Calculated properties

When MnCo2NiN (P4/mmm) is calculated with r2SCAN, the average QTAIM charge of Mn is 0.91 e, the average QTAIM charge of Co is 0.43 e, the average QTAIM charge of Ni is -0.30 e and the average QTAIM charge of N is -1.47 e.
When Ca2Fe9O13 (No. 12) is calculated with r2SCAN+U, the logarithmic derivative of the magnetic moment with respect to volume is 0.12 and the bulk modulus −V(∂P/∂V) is 164 GPa.
When ThCo2As2 (No. 129) is calculated with r2SCAN (remark: metallic, and in good metals electrons carry most of the heat), the Pugh's ratio B/G is 1.96, the longitudinal sound velocity is 5.10 km/s, the shear wave velocity is 2.81 km/s, the average sound velocity is 3.13 km/s, the θ_D is 368 K and the lower limit of lattice thermal conductivity is 0.93 W/m·K.
When La3GaBr3 (No. 221) is calculated with r2SCAN+rVV10, the ε_2^inter(3 eV) is 3.8 and the ε_2^inter(5 eV) is 3.6.
We ran r2SCAN on Sr2MgPt4Sb3 (No. 115) and found that its real part of the relative permittivity at 633 nm is -2.0 and its imaginary permittivity ε″ at 633 nm is 10.
We ran PBEsol+DMFT at 600 K, paramagnetic on Mg4Ti3VN8 (No. 166) and found that its DMFT mass enhancement 1/Z is 1.50, its coefficient of the T-linear electronic heat capacity per formula unit in DMFT is 17.2 mJ/(mol K²), its largest unscreened (instantaneous) local moment along one axis within DMFT is 1.66 μB, its largest long-lived local moment along one axis in paramagnetic DMFT is 0.57 μB and its energy gap from paramagnetic DMFT is 0.0 eV.
When TlCrMoF6 (No. 15) is calculated with r2SCAN+U, the E_above_hull is 104 meV per atom, the density is 4.76 g cm⁻³ and the formation energy E_f calculated with spin–orbit coupling (SOC) is -2.518 eV atom⁻¹.
When AgNiPtO4 (No. 74) is calculated with r2SCAN, the mean Ni spin magnetic moment including the spin polarization it induces is 1 μB.
When Ge substituting for Al (site 2 of 2) in ScAl2GaO6 (R3) (1 in 8) is calculated with r2SCAN, the total spin moment per cell is 0.999 μB and the largest single-site spin moment (m_max) is 0.333 μB.
We ran PBEsol on TaCoNiGa (F-43m) (on the lattice of TaCoNiAl) and found that its density of states N(E) averaged over approximately E_F ± 0.2 eV is 0.979 states/eV per atom, its average band velocity magnitude at E_F is 2.145 10⁵ m/s, its modulus of rigidity (Hill average) is 19.88 GPa, its Hill-averaged Young's modulus is 57.88 GPa, its C11 is 238.3 GPa and its C12 is 207.1 GPa.
When NaInTe2 (No. 5) is calculated with r2SCAN, the m_h* (harmonic average over directions) is 0.414 m₀.
We ran r2SCAN on wurtzite ZnO (P63mc) and found that its E_above_hull is 0.0 meV per atom, its cohesive energy per atom is 3.79 eV atom⁻¹ and its density is 5.72 g cm⁻³. When it is measured, the cohesive energy is 728.18 kJ/mol (enthalpy of atomisation at 298.15 K) and the density is 5.7 g/cm³ (zincite).
We ran HSE06 on Mn3CdTe4 (P-43m) (remark: not the ground state) and found that its calculated VBM–CBM gap is 1.5 eV.
When As_P in ZnSnAsP (No. 24) (growth conditions giving the lowest defect formation energy) is calculated with r2SCAN with HSE06 band edges, the E_form (E_F at midgap) is 0.03 eV.
We ran r2SCAN+rVV10 on LaAl3Ge3 (No. 148) and found that its G is 42 GPa and its Young's modulus is 103 GPa.
We ran r2SCAN+rVV10 on Na2NpO2Br4 (No. 12) and found that its conduction-band density-of-states effective mass is 26 m₀, its N_C (300 K) is 3.3e+21 per cm³, its ΔE to next CB (same spin) is 0.00 eV, its valence-band density-of-states effective mass is 28 m₀, its valence band effective density of states N_v at 300 K is 3.8e+21 per cm³ and its separation of the two highest valence bands in the VBM spin channel is 0.29 eV.
We ran r2SCAN with HSE06 band edges on N vacancy in GaAl3N4 (Pm) (site 1a at 0.88 0 0.34, in the growth that favours it most) (remark: further charges may be stable) and found that its energy of formation for net charge -3 with the electron chemical potential at the VBM is 19.68 eV.
When BaLaMn2O5 (No. 123) is calculated with r2SCAN, the Néel point is 511 K, the magnetic ordering temperature in the mean-field approximation is 711 K, the Weiss constant θ is -59 K, the total magnon bandwidth W_mag is 120 meV, the maximum magnon propagation speed is 29 km/s and the smallest spin wave velocity is 20 km/s.
We ran r2SCAN on Sc3Pd2Ge4 (C2/m) and found that its germanium 4p occupation number per atom is 3.1 and its germanium 4p band centre (filled states only, Fermi level at zero) is -3.28 eV.
When a (110) slab of BaPdGe (No. 198) is calculated with r2SCAN, the r2SCAN-calculated energy of nondissociative adsorption of H2 is -0.08 eV.
We ran r2SCAN with HSE06 band edges on In_Si in CuInSiS4 (No. 82) (remark: further charges may be stable) and found that its ZPL of the conduction-band-to-defect transition (initial charge state 0) is 2.09 eV, its reorganisation energy λ for electron capture by a centre of charge 0 is 0.24 eV, its avg. phonon energy (e⁻ capture at q = 0) is 32 meV, its lower-bound Huang-Rhys factor for capture of an electron by the defect with charge 0 is 7.4, its classical barrier for electron capture by multiphonon emission at a center of charge 0 is 3.59 eV and its emission peak energy for radiative electron capture in charge state 0 is 1.85 eV.
When P-3m1 SnSe2(0001) on I4/mmm Bi2O2Se(101) is calculated with r2SCAN+rVV10, the work of separation is 0.32 J/m², the closest atomic contact across the interface is 3.30 Å and the interface dipole is 0.73 eV.
We ran r2SCAN + spin-orbit coupling on cubic CsVF3 and found that its vanadium orbital moment m_orb for S ∥ a is -0.027 μB.
We ran r2SCAN on BaRh2SnP (I4mm) and found that its ΔE_f is -0.9 eV atom⁻¹.